DFT results

With PET-OMat-S+D3(BJ) (machine-learned potential), we obtain for Zn2SSe (P3m1) a cell volume V of 84.20 Å³, a number of formula units Z of 1 and a volume per atom of 21.05 Å³. Calculations on Sc3Bi2Se (Immm, orthorhombic) with r²SCAN+SOC yield a cell volume V (Z = 2) of 297.1 Å³.